Calculated properties

Q: What does hybrid DFT (HSE06) give for Al in place of Si at the interface of NiSi(010) on Si(001) (1.69×10¹⁴ per cm²) (remark: an idealized interface; the same calculation in r2SCAN failed its lab check)?
A: The Schottky barrier height for electrons is 0.71 eV and the p-type Schottky barrier height is 0.44 eV.

Task: estimate the r²SCAN+rVV10 result for orthorhombic Au1 Sb2 Sn1 [Cmmm].
Answer: main component V$_{zz}$ of the EFG tensor at Sn 3.13 ×10²¹ V/m², asymmetry parameter η of the Sn EFG tensor 0.34, main component V$_{zz}$ of the EFG tensor at Sb 8.38 ×10²¹ V/m², asymmetry parameter η of the Sb EFG tensor 0.41, unsigned quadrupole coupling constant (QCC) of Sb 110 MHz and frequency of the uppermost Sb NQR line 32.0 MHz

Task: estimate the hybrid DFT (HSE06) result for amorphous SiLaON (26.9 at.% Si, 10.5 at.% La, 48.8 at.% O and 13.8 at.% N) (remark: a learned potential made the glass).
Answer: calculated band gap including tail states 4.731 eV

Task: estimate the PET-OMat-S (machine-learned potential) result for hexagonal Ca1 Cu2 Pt3 [P6/mmm].
Answer: lowest zone-center optical phonon frequency (negative if imaginary) 54.64 cm⁻¹

Task: estimate the r²SCAN+rVV10 result for K3Y3NpS8 [R-3m].
Answer: E$_{coh}$ 5.13 eV/atom, crystallographic density D$_x$ 3.57 g/cm³ and energy of formation including the spin-orbit interaction -2.122 eV/atom

Task: estimate the DFT (r2SCAN) result for trigonal Ag3 Al1 Ga2 S6 [P31c].
Answer: mean atomic volume 19 Å³/atom

Task: estimate the r²SCAN+U result for triclinic O12 Ti1 V7 [P1].
Answer: C24 7.4 GPa, C25 5.3 GPa, C26 -0.3 GPa, C34 -8.1 GPa, C35 -3.8 GPa and C36 -2.8 GPa

Q: What does rSCAN give for alpha-MgH$_2$ [P4$_2$/mnm] (under 3 GPa)?
A: The calculated lowest direct bandgap is 5.373 eV.

Q: What does DFT (r2SCAN) give for orthorhombic Ge1 In1 Sc1 [Cmcm] (remark: metallic, and in good metals electrons carry most of the heat)?
A: The bulk/shear modulus ratio is 2.20, the v$_l$ is 4.44 km/s, the v$_t$ is 2.36 km/s, the average sound velocity is 2.64 km/s, the Θ$_D$ is 286 K and the lower limit of lattice thermal conductivity is 0.67 W/m·K.

Task: estimate the r²SCAN + spin-orbit coupling result for p-type transport in tetragonal Cd1 Te2 Zn1 [I$\bar{4}$2d].
Answer: Seebeck coefficient (1e+18 cm⁻³ doping, 900 K) 615 μV/K, Seebeck coefficient (1e+19 cm⁻³ doping, 900 K) 418 μV/K, Seebeck coefficient (1e+20 cm⁻³ doping, 900 K) 229 μV/K and Seebeck coefficient (1e+21 cm⁻³ doping, 900 K) 90 μV/K

Q: What does r²SCAN + spin-orbit coupling give for negative charge carriers (e⁻) in rhombohedral Ca4 Ge1 Si1 [R$\bar{3}$m] (remark: The undoped crystal's own electrons and holes change the coefficient by 10 μV/K or more up to 10¹⁸ per cm³ at 600 K and up to 10¹⁹ at 900 K, and the second set's often at heavier doping and lower temperature too. Those values hang on the gap, and on giving electrons and holes the same relaxation time. r2SCAN usually makes a gap too narrow)?
A: The Seebeck coefficient (1e+18 cm⁻³ doping, 300 K) is -487 μV/K, the Seebeck coefficient (1e+19 cm⁻³ doping, 300 K) is -292 μV/K, the Seebeck coefficient (1e+20 cm⁻³ doping, 300 K) is -122 μV/K and the Seebeck coefficient (1e+21 cm⁻³ doping, 300 K) is -36 μV/K.

Q: What does r²SCAN, of the electrons alone, at long wavelengths give for rhombohedral Bi1 Li1 O3 [R$\bar{3}$]?
A: The birefringence magnitude is 0.300 and the index of refraction is 2.119.